DFT results

With HSE, we obtain for a pair made of a C antisite on the Si site and O substituting for C (C_Si–O_C) in beta-carborundum a complex binding energy for (C_Si-O_C)^{2+} formed from C_Si^{0} + O_C^{2+} (positive if bound) of 1.49 eV and a complex binding energy for (C_Si-O_C)^{1+} formed from C_Si^{0} + O_C^{1+} (positive if bound) of 2.07 eV.
With HSE, we obtain for a pair made of N substituting for As and interstitial Li (N_As–Li_i) in zinc blende gallium monoarsenide (remark: the host may rearrange around N_As–Li_i(-1)) a complex binding energy for E_F at the CBM (positive if bound) of 0.10 eV.
Calculations on a pair made of Ti substituting for Hf and a Hf vacancy (Ti_Hf–V_Hf) in ferroelectric orthorhombic hafnium(IV) oxide with HSE (remark: Ti_Hf–v_Hf(+2) can rearrange into a lower defect; the host may rearrange around Ti_Hf–v_Hf(+2); Ti_Hf–v_Hf can rearrange into a lower defect; the host may rearrange around Ti_Hf(+2); v_Hf(0) can rearrange into a lower defect; the host may rearrange around v_Hf(0); v_Hf can rearrange into a lower defect) yield a complex binding energy for (Ti_Hf-V_Hf)^{2+} formed from Ti_Hf^{2+} + V_Hf^{0} (positive if bound) of 0.62 eV.
With HSE, we obtain for a pair made of Si substituting for Ga and an In vacancy (Si_Ga–V_In) in CuAu-type In0.5Ga0.5As (compositionally ordered alloy) (remark: Si_Ga–v_In(-2) can rearrange into a lower defect; Si_Ga–v_In can rearrange into a lower defect; v_In can rearrange into a lower defect) a complex binding energy for (Si_Ga-V_In)^{2-} formed from Si_Ga^{1+} + V_In^{2-} + e⁻ (positive if bound) of 0.81 eV.
Calculations on a pair made of La substituting for Al and Mg substituting for Al (La_Al–Mg_Al) in alpha-aluminum(III) oxide with PBE0 yield a complex binding energy for (La_Al-Mg_Al)^{2+} formed from La_Al^{2+} + Mg_Al^{0} (positive if bound) of 0.63 eV, a complex binding energy for (La_Al-Mg_Al)^{0} formed from La_Al^{1+} + Mg_Al^{1-} (positive if bound) of 0.78 eV and a complex binding energy for (La_Al-Mg_Al)^{1-} formed from La_Al^{0} + Mg_Al^{1-} (positive if bound) of 0.07 eV.
Calculations on Al on Zn's site next to Si on Ga's site in InGaZnO4 (P2/m) (an ordered alloy) with PBE0 yield a complex binding energy for (Al_Zn-Si_Ga)^{2+} formed from Al_Zn^{1+} + Si_Ga^{1+} (positive if bound) of -0.25 eV.
With HSE, we obtain for a pair made of Mg substituting for Si and interstitial H (Mg_Si–H_i) in β-trisilicon tetranitride a complex binding energy for (Mg_Si-H_i)^{0} formed from Mg_Si^{1-} + H_i^{1+} (positive if bound) of 1.17 eV, a complex binding energy for (Mg_Si-H_i)^{1-} formed from Mg_Si^{2-} + H_i^{1+} (positive if bound) of 1.88 eV and a complex binding energy for (Mg_Si-H_i)^{3-} formed from Mg_Si^{2-} + H_i^{1-} (positive if bound) of -0.81 eV.
Calculations on a pair made of F substituting for O and Mg substituting for Hf (F_O–Mg_Hf) in ordered Hf0.5Zr0.5O2 (No. 7) (compositionally ordered alloy) with PBE0 (remark: the host may rearrange around F_O–Mg_Hf(+1); the host may rearrange around Mg_Hf(0)) yield a complex binding energy for (F_O-Mg_Hf)^{1+} formed from F_O^{1+} + Mg_Hf^{0} (positive if bound) of 1.29 eV.